According to r²SCAN, recoil-free γ-ray resonance absorption by ruthenium-99 in Sc-Mg-Ru compound Sc$_{5}$MgRu$_{6}$ [Immm] has an average isomer shift relative to Ru metal of -0.17 mm/s.
At the r²SCAN level, the Y-Au-In compound Y$_{2}$AuIn [Fm$\bar{3}$m] shows a bare Drude plasma energy of 3.93 eV, a lowest plasmon excitation energy of 11.79 eV, a solar energy absorption of an opaque layer of 47 %, a daylight transmittance of a 10 nm film of 29 % and an average interband contribution to Im(ε) in the 800–2500 nm range of 23.
According to r²SCAN, ZnHf$_{2}$Zr$_{3}$Ta$_{2}$O$_{16}$ [P$\bar{1}$] has a calculated density of 8.35 g cm⁻³ and an energy relative to competing phases of 44 meV atom⁻¹.
According to r²SCAN, ZrRhBi [F-43m] has an electron density-of-states effective mass of 3.7 m_0, a conduction-band effective DOS at room temperature of 1.8e+20 cm^-3, a ΔE to next CB of 0.36 eV, a m$_{h}$* of 0.53 m_0, a valence-band density-of-states effective mass of 1.6 m_0 and a N$_{v}$ at room temperature of 5e+19 cm^-3.
At the r²SCAN level, the scandium aluminum germanide Sc$_{2}$AlGe [P2$_{1}$/m] shows a resistivity–mean free path product along the worst axis of 47.4 ×10⁻¹⁶ Ω m².
According to r²SCAN, the sodium lead oxide Na$_{6}$PbO$_{5}$ [I4mm] (temperature: 300 K) has a frequency at which the normalised accumulated lattice thermal conductivity for 100 nm crystallites reaches 50% of 66 cm^-1 and a frequency at which the normalised accumulated lattice thermal conductivity for 100 nm crystallites reaches 90% of 212 cm^-1.
At the r²SCAN+rVV10 level, the nickel niobium sulfide NiNb$_{3}$S$_{6}$ [P6$_{3}$22] shows a calculated density of 5.13 g cm⁻³, an energy relative to competing phases of -9 meV atom⁻¹, a cohesive energy per atom of 5.58 eV atom⁻¹ and a DOS at E$_{F}$ of 0.30 per eV per atom. As measured, it has a density of 5.15 g/cm³ (X-ray).
At the r²SCAN+rVV10 level, the Ba-Ir-Au compound Ba$_{4}$IrAu [C2/c] shows an E$_{exfol}$ of 33.5 meV Å⁻², an exfoliation energy E$_{exf}$ of 165 meV atom⁻¹, an exfoliation energy from a more stable stacking of 33.8 meV Å⁻², a monolayer density of states at the Fermi level of 0.72 per eV per atom and a Φ$_{monolayer}$ of 2.44 eV.
According to r²SCAN, the ytterbium tantalum oxide YbTaO$_{4}$ [P2/c] has a depth of the opposite-spin VBM below the overall VBM of 0.26 eV and a spin splitting between the conduction band edges of 3.37 eV.
According to r²SCAN+rVV10 with HSE06 band edges, an arsenic atom occupying a sulfur lattice site in Ga$_{2}$TeS$_{4}$ [I4/m] has a (0/-1) acceptor level above the valence band of 0.61 eV and a (0/-1) acceptor level below the conduction band of 1.98 eV.
According to r²SCAN with HSE06 band edges, Ti$_{2}$AlN deposited on InP(100) (remark: this method failed a lab check: a barrier's change between two contacts on one III–V crystal; this method failed a lab check: a barrier's change between two nitrides or other such compounds on Si or Ge) has an n-type Schottky barrier height of 0.34 eV and a p-type Schottky barrier height of 0.99 eV.
According to r²SCAN, the Cu-Zn-Ga compound Cu$_{6}$ZnGa$_{3}$ [P2$_{1}$/m] has a V$_{zz}$ at the Zn nucleus of 1.32 ×10²¹ V/m², a Zn-site field-gradient asymmetry parameter of 0.27, a magnitude of the Zn quadrupole coupling constant of 3.89 MHz and a highest zero-field quadrupole resonance frequency of the Zn nuclei of 1.15 MHz.